DFT results

[r2SCAN+rVV10] PtRb2S2 (space group #71): D_calc = 5.54 g/cm3, formation energy with respect to competing phases = -117 meV atom⁻¹, cohesive energy = 3.89 eV per atom
[r2SCAN+rVV10] Sn3Hg3Rb4F18 (space group #12): calculated EP at the smallest direct gap = 2.72 eV
[r²SCAN] Ti3N2 (space group #167): formation enthalpy = -1.6 eV per atom
[r²SCAN] PdCa2H4 (space group #139): resistivity ρ at 300 K = 16 μΩ·cm
[r²SCAN] Pd2NiLi (space group #139): largest site-resolved magnetic moment = 1.03 μ_B, spontaneous magnetization = 0.30 T, absolute DOS spin polarization at EF = 55 %, lowest energy among non-FM spin configurations, referenced to FM = 42 meV per magnetic atom
[HSE] Ac3YTe6 (space group #167): calculated direct band gap = 1.66 eV
[r²SCAN] BeTi(PO4)2 (space group C2): K0 = 11 GPa
[r²SCAN] CoFe3Sc2 (space group #166): D_calc = 6.05 g/cm3, formation energy with respect to competing phases = -19 meV atom⁻¹, cohesive energy = 4.71 eV per atom, total density of states (TDOS) at EF = 0.32 per eV per atom